Computed values

formula  symmetry  method  result
CrFe2AlC  P4/mmm  r2SCAN  main component V_zz of the EFG tensor at Cr -12.2 ×10²¹ V/m²; Cr-site field-gradient asymmetry parameter 0.02; magnitude of the Cr quadrupole coupling constant 44.3 MHz; position of the highest-frequency peak in the chromium NQR spectrum 22.2 MHz; main component V_zz of the EFG tensor at Fe -10.3 ×10²¹ V/m²; Fe-site field-gradient asymmetry parameter 0.25
ordered ScIn0.5Al0.5  #139  r2SCAN  main component V_zz of the EFG tensor at Sc 0.76 ×10²¹ V/m²; Sc-site field-gradient asymmetry parameter 0.00; magnitude of the Sc quadrupole coupling constant 4.02 MHz; position of the highest-frequency peak in the scandium NQR spectrum 0.861 MHz; main component V_zz of the EFG tensor at In -11.3 ×10²¹ V/m²; In-site field-gradient asymmetry parameter 0.00
C13H13NO2  #4  r²SCAN+rVV10  main component V_zz of the EFG tensor at N -8.21 ×10²¹ V/m²; N-site field-gradient asymmetry parameter 0.32; magnitude of the N quadrupole coupling constant 4.06 MHz; position of the highest-frequency peak in the nitrogen NQR spectrum 3.37 MHz
LiSr3MoO6  #15  r²SCAN+U  main component V_zz of the EFG tensor at Li 0.125 ×10²¹ V/m²; Li-site field-gradient asymmetry parameter 0.60; magnitude of the Li quadrupole coupling constant 0.121 MHz; position of the highest-frequency peak in the lithium NQR spectrum 0.064 MHz; main component V_zz of the EFG tensor at Mo 6.11 ×10²¹ V/m²; Mo-site field-gradient asymmetry parameter 0.28